First-principles data

O2 Si1 [C2], Si-site Sb (Sb<sub>Si</sub>) (site 4 of 4), 5% Sb by r2SCAN meta-GGA → total spin moment m<sub>s</sub> of the cell 1 μ_B, largest single-site spin moment (m<sub>max</sub>) 0.214 μ_B